Computed values

Task: estimate the DFT-PBEsol result for MnPtPd2 [P4/mmm] (on the lattice of MnPtNi2).
Answer: μ_orb of the most magnetic element 0.069 μ_B